Q: What does r²SCAN+rVV10 give for amorphous Hf61Ti21La18 oxide (remark: a learned potential made the glass)?
A: The density is 7.665 g cm⁻³, the modulus of elasticity is 127 GPa, the average number of nearest neighbors per cation is 6.31, the average nearest-neighbor bond length is 2.156 Å and the formation energy is -3.67 eV atom⁻¹.

Q: What does r2SCAN give for the 119Sn Mössbauer effect in orthorhombic BiSnZr6 in Amm2, orthorhombic?
A: The chemical isomer shift of tin relative to SnO2 or CaSnO3 is 1.54 mm/s, the quadrupolar splitting for Sn is -0.17 mm/s, the electric field gradient V_zz at Sn is 2.03 ×10²¹ V/m² and the η of the EFG at Sn is 0.24.